Computed values

Within PET-OMat-S (machine-learned potential), trigonal CsKHfF6 (P3m1, #156) is found to have a conventional cell volume (9 atoms) of 172.5 Å³. Within PBEsol, hexagonal BaAg2Si (P6_3/mmc, #194) is found to have a unit cell volume of 196.4 Å³ and a number of formula units Z of 2.